compound, theory, remark, longitudinal speed of sound [km/s], transverse sound velocity vt [km/s]
glassy silicon boron oxide (B/(Si+B) = 0.2), r2SCAN+rVV10, a learned potential made the glass; the cells have voids, 5.37, 3.17